Simulation summary

r2SCAN predicts that AlCuIrMg3Y3 (space group #174) has a Vzz at the Cu nucleus of 2.10 ×10²¹ V/m², a η of the EFG at Cu of 0.00, a Cu NQCC (absolute value) of 11.2 MHz, a highest NQR transition frequency for Cu of 5.59 MHz, a Vzz at the Al nucleus of 1.83 ×10²¹ V/m² and a η of the EFG at Al of 0.00.
BEEF-vdW predicts that Ag2Pt3Ti (space group #65) has a volume of 16.5 Å³ per atom.